DFT results

Q: What does r²SCAN give for SrAg in Pnma?
A: The luminous transmittance of a 10 nm thick film is 45 %, the spectral width of the indefinite-permittivity range is 0.00 eV and the mean imaginary part of the interband dielectric function from 800 to 2500 nm is 33.

Q: What does r²SCAN give for AuNi$_2$Sc in P4/mmm, no. 123?
A: The luminous transmittance of a 10 nm thick film is 14 %, the spectral width of the indefinite-permittivity range is 0.00 eV and the mean imaginary part of the interband dielectric function from 800 to 2500 nm is 27.

Q: What does r²SCAN give for HfBiGe$_2$O$_8$ in I$\bar{4}$m2, no. 119?
A: The luminous transmittance of a 10 nm thick film is 81 %, the spectral width of the indefinite-permittivity range is 0.96 eV and the mean imaginary part of the interband dielectric function from 800 to 2500 nm is 0.01.